The point defect Ga_{Cd} in rhombohedral CdGaSbSe (R3m) (in the growth that favours it most) was studied in r2SCAN+rVV10 with HSE06 band edges, where its formation energy for E_F in the middle of the band gap equals 0.45 eV.
Within r2SCAN + SOC, holes in tetragonal Zn2SnTe4 (P-42m) (remark: The undoped crystal's own electrons and holes change the coefficient by 10 μV/K or more up to 10¹⁹ per cm³ at 300 K, up to 10²⁰ at 600 K and up to 10²⁰ at 900 K, and the second set's often at heavier doping and lower temperature too. Those values, of which some even have their sign reversed, hang on the gap, and on giving electrons and holes the same relaxation time. r2SCAN usually makes a gap too narrow. HSE06 gives these bands a gap of 0.19 eV) is found to have a thermopower S with 1e+18 carriers/cm³ at 900 K of -53 μV K⁻¹, a thermopower S with 1e+19 carriers/cm³ at 900 K of -33 μV K⁻¹, a thermopower S with 1e+20 carriers/cm³ at 900 K of 126 μV K⁻¹ and a thermopower S with 1e+21 carriers/cm³ at 900 K of 115 μV K⁻¹.
Within r2SCAN+U+rVV10, monoclinic Na2CrBr4 (C2/m) is found to have a distance to the convex hull of 16 meV per atom and a crystal density of 3.59 g/cc.
Within GGA-PBEsol, trigonal CdZn5Se3Te3 (P3m1) (remark: doubtful: the gap is so narrow that the bands may be crossed or inverted) is found to have a calculated band gap of 0.0 eV.
orthorhombic BaMgO2 (Cmcm) was studied in r²SCAN, where its average net Bader charge per Ba atom equals 1.50 e, its average net Bader charge per Mg atom equals 1.71 e and its average net Bader charge per O atom equals -1.61 e.
Within r²SCAN, monoclinic Sr2NpPuN4 (P2/m) is found to have an atomization energy per atom of 5.14 eV atom⁻¹, a crystal density of 8.89 g/cc and a ΔH_f (incl. SOC) of -1.367 eV atom⁻¹.
monoclinic C13H16O3Si (Cc) was studied in r2SCAN+rVV10, where its average net Bader charge per H atom equals 0.05 e, its average net Bader charge per Si atom equals 2.90 e, its average net Bader charge per C atom equals -0.01 e and its average net Bader charge per O atom equals -1.17 e.
the Hf3Si2 (110) (P4/mbm)/CaO (100) (Fm-3m) interface, coincidence cell 2 was studied in r2SCAN+rVV10 (remark: this method failed a lab check: work of separation), where its interfacial work of separation equals 1.37 J/m2.
Within HSE, monoclinic Sc2I2Cl (C2/m) is found to have a calculated smallest direct band-gap energy E_g,dir of 1.37 eV, a calculated electronic band gap E_g with SOC included of 1.02 eV and a calculated direct band gap with SOC of 1.36 eV.
orthorhombic ZrBe (Cmcm) was studied in r²SCAN (remark: metallic, and in good metals electrons carry most of the heat), where its K/G equals 1.79, its speed of longitudinal sound waves equals 6.08 km/s, its transverse speed of sound equals 3.44 km/s, its mean sound velocity v_m equals 3.82 km/s, its Debye temperature equals 450 K and its minimum lattice thermal conductivity equals 1.1 W/(m K).
Ca2YIrO6 (P21/c) was studied in r²SCAN, where its density of states at the Fermi level equals 0.28 per eV per atom.
triclinic CaSn2F6 (P-1) was studied in r2SCAN and r2SCAN+rVV10, where its highest polar longitudinal optical phonon frequency equals 523 cm⁻¹.
AuIn5S8 (F-43m) was studied in r²SCAN, where its barycentre of the filled part of the S 3p band referenced to the valence band edge E_v equals -2.96 eV.
rhombohedral Zr5P2Te4 (R-3m) was studied in HSE, where its calculated band gap equals 0.0 eV.
Within r²SCAN, monoclinic La2Mg3Ni2Zn (Cm) is found to have a CIELAB lightness of 82, a redness (a*) of -1, a yellowness (b*) of 1 and a metric chroma C*_ab of 1.
Within r2SCAN+rVV10 with HSE06 band edges, Ca3PN (110) (Pm-3m) grown on Ca3GeO (001) (Imma) is found to have a valence band offset (Ca3PN relative to Ca3GeO) of -0.97 eV and a conduction band offset (Ca3PN relative to Ca3GeO) of 0.04 eV.